Calculated properties

With r²SCAN, we obtain for InPd3Sb2 in No. 11 a unit cell volume of 235.3 Å³, a number of formula units Z of 2 and a volume per atom of 19.61 Å³.
With GGA-PBEsol, we obtain for Pb9Sn2Si in No. 156 a volume of the unit cell of 458.4 Å³ and a number of formula units Z of 1.
Calculations on IrV5Si2 in No. 115 with GGA-PBEsol yield a cell volume (Z = 1) of 100.9 Å³ and a volume per atom of 12.62 Å³.
Calculations on PbTlI3 in No. 63 with vdW-DF2 yield a cell volume of 930.0 Å³ and a number of atoms in the cell of 20.